Experimentally, AlV2C (MAX 211) has a bulk modulus of 201 GPa (anvil cell compression). With PET-OMat-S (machine-learned potential), we obtain for AlV2C [R-3m, #166] a B_0 of 152 GPa. With r²SCAN+rVV10, we obtain for Y4GeBiTe2 [P2/m] a shortest Y–Ge bond length of 2.89 angstrom, a shortest Y–Bi bond length of 3.05 angstrom and a shortest Y–Te bond length of 3.08 angstrom.